Simulation summary

Within HSE06, VRh (P2/m) is found to have a cell volume of 79.28 Å³ and a number of formula units Z of 3. Within Stillinger-Weber (force field), Cd2Hg2SeTe3 (Cm, no. 8) is found to have a cell volume V of 515.8 Å³, a number of formula units Z of 2 and a volume per atom of 32.23 Å³. Li4AgAlAs2Se (Cccm) was studied in HSE06, where its volume of the unit cell (36 atoms) equals 662.8 Å³ and its volume per atom equals 18.41 Å³. CdBe4S2Se3 (Imm2, no. 44) was studied in HSE06, where its volume of the unit cell equals 356.9 Å³, its number of formula units Z equals 2 and its volume per atom equals 17.84 Å³.